## CoAuCu2In8 [I4/mmm]
DFT-PBEsol results
unit cell volume: 497.9 Å³
number of formula units Z: 2

## Zr2Si [I4/mcm]
DFT (r2SCAN) results
unit cell volume: 232.8 Å³
number of atoms in the cell: 12
volume per atom: 19.40 Å³

## D022 NbPd3 [I4/mmm]
DFT-PBEsol results
unit cell volume: 119.7 Å³
number of atoms in the cell: 8

## HfSb2 [I4/mcm]
DFT-PBEsol results
unit cell volume: 277.4 Å³
number of atoms in the cell: 12

## ilmenite-type ZnTiO3 [R-3]
optB88-vdW results
unit cell volume (hexagonal axes, Z = 6): 318.4 Å³

## Pt5PbP [P4/mmm]
MACE-MPA-0 (machine-learned potential) results
unit cell volume: 117.1 Å³
number of atoms in the cell: 7

## pyrochlore Lu2Ge2O7 [Fd-3m]
DFT-PBEsol results
unit cell volume (Z = 8): 946.1 Å³

## PtIr3SiGe3 [Pm]
DFT-PBE results
unit cell volume: 126.5 Å³
number of atoms in the cell: 8

## Nb2PdS4 [R-3m]
r²SCAN+rVV10 results
unit cell volume (hexagonal axes): 388.7 Å³
number of formula units Z: 3

## C2H4N8O2Zn [C2/c]
r²SCAN+rVV10 results
unit cell volume: 660.3 Å³
number of formula units Z: 4
volume per atom: 9.710 Å³

## MgZnSe2 [R3m]
DFT-PBEsol results
unit cell volume (hexagonal axes): 290.4 Å³
number of formula units Z: 3

## BaCaTe2 [P4/mmm]
DFT (r2SCAN) results
unit cell volume: 155.6 Å³
number of atoms in the cell: 4

## Zn2Cd2S2SeTe [Ama2]
DFT-PBEsol results
unit cell volume: 794.9 Å³
number of atoms in the cell: 32

## Cs2KP [F-43m]
r²SCAN+rVV10 results
unit cell volume: 583.5 Å³
number of atoms in the cell: 16

## Sc2TaCo [Imm2]
DFT (r2SCAN) results
unit cell volume: 145.3 Å³
number of atoms in the cell: 8

## wolframite-type MnWO4
DFT (r2SCAN) results
unit cell volume: 137.8 Å³
number of atoms in the cell: 12
volume per atom: 11.48 Å³

## MoCrSi2 [P21]
RPBE results
unit cell volume: 108.4 Å³
number of formula units Z: 2

## CrMn2C2 [Pnma]
DFT-PBE results
unit cell volume (Z = 4): 170.2 Å³

## Zr5TiZn4 [P4/mmm]
DFT (r2SCAN) results
unit cell volume: 188.9 Å³
number of atoms in the cell: 10
volume per atom: 18.89 Å³

## hexagonal GaTe
r²SCAN+rVV10 results
unit cell volume (8 atoms): 244.6 Å³

## InScAu2Si2 [P-6m2]
DFT-PBEsol results
unit cell volume: 107.5 Å³
number of formula units Z: 1
volume per atom: 17.91 Å³

## BiSb2Se5 [P21/m]
r²SCAN+rVV10 results
unit cell volume: 896.3 Å³
number of atoms in the cell: 32

## SrRh2Si9 [C2/c]
DFT (r2SCAN) results
unit cell volume: 821.3 Å³
number of atoms in the cell: 48

## V2NbRu [P4/mmm]
DFT (r2SCAN) results
unit cell volume: 57.25 Å³
number of atoms in the cell: 4
volume per atom: 14.31 Å³